First-principles data

DFT-HSE06 run on silicon (Si), Bi-Si pair (Bi_Si–Si_i) finished: transition level (3+/1+) above Ev = 0.32 eV, transition level (3+/1+) below Ec = 0.83 eV, donor level (1+/0) above Ev = 0.67 eV, donor level (1+/0) below Ec = 0.48 eV, acceptor level (0/1−) above Ev = 0.93 eV, acceptor level (0/1−) below Ec = 0.22 eV
DFT-HSE06 run on Al2O3 (Pbcn), N on O's site, site 8d at 0.15 0.39 0.4 (remark: further charges may be stable) finished: transition level (3+/1+) above Ev = 1.04 eV, transition level (3+/1+) below Ec = 6.45 eV, donor level (1+/0) above Ev = 1.76 eV, donor level (1+/0) below Ec = 5.73 eV, acceptor level (0/1−) above Ev = 2.76 eV, acceptor level (0/1−) below Ec = 4.73 eV
DFT-HSE06 run on bismuth titanate (Bi4Ti3O12) (#7), Bi antisite on the Ti site, site 2a: 0.83 0.25 0.49 finished: transition level (1+/1−) above Ev = 1.71 eV, transition level (1+/1−) below Ec = 2.12 eV
DD-RSH-CAM run on Sn2O(CN2) (Pccn), interstitial H finished: transition level (1+/1−) above Ev = 1.49 eV, transition level (1+/1−) below Ec = 0.98 eV
DFT-HSE06 run on bixbyite In2O3 (Ia-3), interstitial O finished: double donor level (2+/1+) above Ev = 0.60 eV, double donor level (2+/1+) below Ec = 2.00 eV, donor level (1+/0) above Ev = 0.94 eV, donor level (1+/0) below Ec = 1.65 eV, transition level (0/2−) above Ev = 2.47 eV, transition level (0/2−) below Ec = 0.13 eV
r2SCAN with HSE06 band edges run on Ti2Pd2AlSb (#122), N at the Sb position (remark: further charges may be stable) finished: acceptor level (0/1−) above Ev = 0.62 eV, acceptor level (0/1−) below Ec = 0.25 eV
r2SCAN+rVV10 with HSE06 band edges run on Ba2InSbSe5 (Cmc21), interstitial H (remark: By its imaginary polar vibration the perfect crystal would distort at 0 K, and these numbers are for the undistorted form) finished: transition level (1+/1−) above Ev = 1.02 eV, transition level (1+/1−) below Ec = 0.46 eV
DFT-r2SCAN run on Nb2O5 glass, C at the O position, site-to-site average (remark: the same calculation in HSE06 failed its lab check; a learned potential made the glass) finished: transition level (1+/2−) above Ev = 2.73 eV